Computed values

Formula  Functional  Work of separation [J/m²]  Shortest distance across [Å]  Interface dipole [eV]
hexagonal MoSe$_2$(0001)/orthorhombic Bi$_2$Al$_4$O$_9$(100) interface  r²SCAN+rVV10  0.153  3.50  -0.0516